Simulation summary

When monoclinic Hg₂AsCl₂ (C2/m, No. 12) is calculated with r²SCAN+rVV10 shifted to the HSE06 gap, the refractive index at long wavelengths is 2.51, the electronic permittivity is 6.31, the refractive index at 589 nm is 2.73, the birefringence at long wavelengths is 0.186, the birefringence at 589 nm is 0.270 and the onset of direct absorption at 1 per μm is 2.79 eV.